Calculated properties

With r²SCAN+U and HSE06, we obtain for CrSbO<sub>5</sub> (C2/c) an ε<sub>s</sub> of 12.
With r²SCAN+rVV10 and HSE06, we obtain for the copper vanadium fluoride CuV<sub>2</sub>F<sub>12</sub> (P-1) an ε<sub>s</sub> of 6.
Calculations on the rhodium vanadium oxide RhV<sub>3</sub>O<sub>9</sub> (C2/c) with r²SCAN yield an ε<sub>s</sub> of 10.
With GGA-PBEsol, we obtain for YNbO<sub>4</sub> (yttrium niobate) (P2/c) (under an applied pressure of 5 GPa) an ε<sub>s</sub> of 17.
Calculations on Be2Cd2S3Se (P3m1) with GGA-PBEsol (remark: doubtful) yield an ε<sub>s</sub> of 10.
With GGA-PBEsol, we obtain for Cd<sub>2</sub>Zn<sub>3</sub>S<sub>3</sub>Se<sub>2</sub> (R3m) (remark: doubtful) an ε<sub>s</sub> of 10.
With GGA-PBEsol, we obtain for HfZrGe<sub>2</sub>O<sub>8</sub> (I-4) an ε<sub>s</sub> of 18.
Calculations on CaAg2ZnF8 (P-1) with r²SCAN and HSE06 yield an ε<sub>s</sub> of 7.
With r²SCAN+U and HSE06, we obtain for szmikite (MnSO<sub>4</sub>·H<sub>2</sub>O) an ε<sub>s</sub> of 7.
With GGA-PBEsol, we obtain for Ga4AlAs3N2 (C2) (remark: doubtful) an ε<sub>s</sub> of 16.
With GGA-PBEsol, we obtain for MgZn<sub>3</sub>Si<sub>2</sub>S<sub>8</sub> (R-3m) (remark: doubtful) an ε<sub>s</sub> of 19.
Calculations on NaHgSbS4 (I-4) (on the lattice of NaHgPS4) with GGA-PBEsol yield an ε<sub>s</sub> of 11.
Calculations on SrYCuSe<sub>2</sub>S (Cmcm) with r²SCAN yield an ε<sub>s</sub> of 15.
Calculations on Rb2PdI2Br4 (I4/mmm) with r²SCAN and r²SCAN+rVV10 yield an ε<sub>s</sub> of 25.
Calculations on CaCu<sub>2</sub>SiS<sub>4</sub> (I-42m) (uniaxial [100] strain of +0.8%) with r²SCAN yield an ε<sub>s</sub> of 10.
With GGA-PBEsol, we obtain for the barium lanthanum tin oxide BaLa<sub>2</sub>SnO<sub>6</sub> (R3) an ε<sub>s</sub> of 19.
Calculations on Cd<sub>2</sub>InPN<sub>4</sub> (Pmn2<sub>1</sub>) (at the lattice parameters of Mg<sub>2</sub>InPN<sub>4</sub>) with r²SCAN+D4 (remark: doubtful) yield an ε<sub>s</sub> of 9.
Calculations on LiScAlBiO<sub>6</sub> (R3) (+3% axial strain along [1-100] at fixed cross-section) with r²SCAN yield an ε<sub>s</sub> of 16.
With GGA-PBEsol, we obtain for Cs2Li4LaAcAs4 (No. 12) (remark: doubtful) an ε<sub>s</sub> of 21.
With r²SCAN, we obtain for the magnesium tantalum nitride Mg<sub>2</sub>TaN<sub>3</sub> (Cmc2<sub>1</sub>) an ε<sub>s</sub> of 9.
Calculations on SmBi<sub>2</sub>TiNbO<sub>9</sub> (P2<sub>1</sub>) with HSEsol yield an ε<sub>s</sub> of 60.
With GGA-PBEsol, we obtain for Rb<sub>2</sub>LiZrOF<sub>5</sub> (I4mm) an ε<sub>s</sub> of 9.
With GGA-PBEsol, we obtain for GaHBr (Immm) (remark: doubtful) an ε<sub>s</sub> of 21.
Calculations on the thallium platinum tin sulfide Tl<sub>2</sub>Pt<sub>3</sub>SnS<sub>6</sub> (P-3m1) with r²SCAN yield an ε<sub>s</sub> of 16.
With GGA-PBEsol, we obtain for the barium magnesium oxide BaMg<sub>2</sub>O<sub>3</sub> (Immm) an ε<sub>s</sub> of 17.
With GGA-PBEsol, we obtain for the cesium bismuth sulfide CsBiS<sub>2</sub> (R3m) an ε<sub>s</sub> of 35.
With B3LYP, we obtain for rock-salt NaCl an ε<sub>s</sub> of 7. Experimentally, it has a static permittivity of 5.9 (rocksalt, at 1 kHz).
With PBEsol+U, we obtain for the platinum chromium tantalum oxide PtCrTaO<sub>6</sub> (P4<sub>2</sub>nm) an ε<sub>s</sub> of 17.
With GGA-PBEsol, we obtain for Be2SnSiP4 (I-4) (remark: doubtful) an ε<sub>s</sub> of 12.
With r²SCAN and r²SCAN+rVV10, we obtain for ZnInGaTe<sub>3</sub>S (P1) an ε<sub>s</sub> of 11.
Calculations on Co<sub>3</sub>V<sub>2</sub>O<sub>8</sub> (cobalt orthovanadate) (Cmc2<sub>1</sub>) with r²SCAN+U and HSE06 yield an ε<sub>s</sub> of 10.
Calculations on CuAl<sub>3</sub>As<sub>2</sub>Se<sub>2</sub> (P-4m2) with r²SCAN yield an ε<sub>s</sub> of 10.